DFT results

Fe (100) [Im-3m]/SrTiO3 (100) [Pm-3m] by r2SCAN+rVV10 (remark: this method failed a lab check: work of separation) -> work of separation W_sep 2.70 J/m^2
Ir(001) on TiO2(100) (rutile structure) by r2SCAN+rVV10 (remark: this method failed a lab check: a work of adhesion's change between two substrates) -> work of separation W_sep 1.31 J/m^2, work of adhesion (capped at twice the metal surface energy) 1.31 J/m^2, θ_c 129 degrees
W5Si3 (110) [I4/mcm]/Hf3Si2 (100) [P4/mbm] by r2SCAN+rVV10 -> work of separation W_sep 4.33 J/m^2, d_min (film–substrate) 2.41 Å, interfacial contact potential 1.19 eV
AlInP2 (112) [P-4m2] [zincblende (110)]/MgGeO3 (010) [C2/c] by r2SCAN+rVV10 -> work of separation W_sep 0.83 J/m^2, d_min (film–substrate) 1.83 Å, interface dipole 0.25 eV
P6/mmm TiB2(0001) on P-3m1 CaCd2As2(0001) by r2SCAN+rVV10 (remark: this method failed a lab check: work of separation) -> work of separation W_sep 2.58 J/m^2
Ni3Se2 (01-12) [R32]/B (11-20) [R-3m] by r2SCAN+rVV10 (remark: this method failed a lab check: work of separation) -> work of separation W_sep 2.41 J/m^2
P-62m Pd2Si(0001) on P6/mmm LaGa2(0001) by r2SCAN+rVV10 -> work of separation W_sep 2.68 J/m^2, d_min (film–substrate) 2.77 Å, interfacial contact potential 1.24 eV
I4/mcm Zr2Si(211) on Cmc21 ZrGeTe4(010) by r2SCAN+rVV10 (remark: this method failed a lab check: work of separation) -> work of separation W_sep 1.53 J/m^2
AgAlS2 (101) [I-42d]/MoS2 (0001) [P63/mmc] by r2SCAN+rVV10 -> work of separation W_sep 0.32 J/m^2, d_min (film–substrate) 2.67 Å, interface dipole 0.34 eV
ZrO2 (100) [P42/nmc]/Ca2Nb2O7 (110) [Fd-3m] by r2SCAN+rVV10 -> work of separation W_sep 1.68 J/m^2, d_min (film–substrate) 1.87 Å, interface dipole -0.244 eV
Pm-3m ThRh3(110) on C2/m HgCdO2(11-1) by r2SCAN+rVV10 (remark: this method failed a lab check: work of separation) -> work of separation W_sep 2.82 J/m^2
ZnS (110) [F-43m]/ZrSe3 (001) [P21/m], fit 2 by r2SCAN+rVV10 -> work of separation W_sep 0.226 J/m^2, d_min (film–substrate) 3.38 Å, interface dipole 0.118 eV